monoclinic strontium orthoborate in C2/m, monoclinic by r2SCAN+U ΔSCF, scaled to measurement => estimated lowest Eu²⁺ 4f→5d absorption energy 2.08 eV